Th5Be4Ga2Si5 in P-3m1; DFT-r2SCAN; magnetic moment: 0.00 μB/formula unit
La9O9(O3)(O2)4 in Cm; DFT-r2SCAN; net moment: 0.00 μB/formula unit
MgCd2ZnTe4 in I-4; DFT-r2SCAN; total magnetic moment per formula unit: 0.00 μB
Na2PdSe2 in Cmc2_1; HSE06+D3; total magnetic moment per formula unit: 0.00 μB